Computed values

We ran HSE06 on the (10-10) surface of Mg4NiAu2 [R-3m] (3.9 Å film) (remark: doubtful: it includes the strain energy of another functional's geometry) and found that its γ_surf is 1.05 J/m2.

We ran r2SCAN+rVV10 on a (100)-oriented BaAg2SiS4 surface [I222] and found that its γ_surf is 0.50 J/m2.

We ran r2SCAN on a (112)-oriented Cu13Al2SnS16 surface [Pmm2] and found that its γ_surf is 0.50 J/m2.

When the (11-20) surface of RbHg3Cd3GeAs3S12 [R3] is calculated with r2SCAN (remark: may be polar), the γ_surf is 0.42 J/m2.